First-principles data

compound & symmetry & method & remark & thermoelectric power of the undoped crystal parallel to the a axis at 600 K [uV/K] & thermoelectric power of the undoped crystal parallel to the a axis at 900 K [uV/K] & undoped thermopower at 600 K with ∇T along c [uV/K] & undoped thermopower at 900 K with ∇T along c [uV/K] \\
\hline
Pr2Ti2O5S2 & #139 & r2SCAN + SOC & The undoped crystal's own electrons and holes change the coefficient by 10 μV/K or more up to 10¹⁸ per cm³ at 900 K, and the second set's often at heavier doping and lower temperature too. Those values hang on the gap, and on giving electrons and holes the same relaxation time. r2SCAN usually makes a gap too narrow. In the DFT code and without spin-orbit coupling, HSE06 gives these bands a gap of 2.05 eV & 14 & -65 & 1360 & 928 \\